Computed values

Compound, Space group, Theory, Result
monoclinic In₃LaSe₆Y₂, "C2/m, no. 12", DFT-PBEsol, conventional cell volume 676.3 Å³; number of atoms in the cell 24
MgCuP, P63/mmc, DFT-PBEsol, unit cell volume (Z = 2) 91.79 Å³; volume per atom 15.30 Å³
LuCo4B4, P42/n, DFT-r2SCAN, unit cell volume (18 atoms) 176.6 Å³
tetragonal Na₂NiO₂Rb, "I4/mmm, no. 139", DFT-r2SCAN, unit cell volume 202.0 Å³; number of atoms in the cell 12
Heusler Pd₂SnTi, -, LAK, volume of the unit cell 279.3 Å³; number of formula units Z 4; volume per atom 17.45 Å³
Co5Al, Cmmm, DFT-PBEsol, unit cell volume 128.9 Å³; number of atoms in the cell 12
orthorhombic Co₂Pd₃RuSi₃, "Amm2, no. 38", DFT-r2SCAN, cell volume V (Z = 2) 237.4 Å³
Ba3AlP3, P21/c, r²SCAN+rVV10, unit cell volume 849.5 Å³; number of atoms in the cell 28; volume per atom 30.34 Å³
tetragonal AsCu₂GaSe₄, "I-42m, no. 121", DFT-r2SCAN, conventional cell volume 369.1 Å³; number of atoms in the cell 16; volume per atom 23.07 Å³
Li2TiMoO6, R-3, DFT (LDA), "cell volume (hexagonal axes, 30 atoms) 288.7 Å³"
tetragonal C₂NbTi, "P4/mmm, no. 123", DFT-PBEsol, volume of the unit cell (4 atoms) 41.95 Å³
monoclinic Cd₅SSe₄SnTe, "Cm, no. 8", MACE-MPA-0 (machine-learned potential), conventional cell volume 602.7 Å³; number of atoms in the cell 24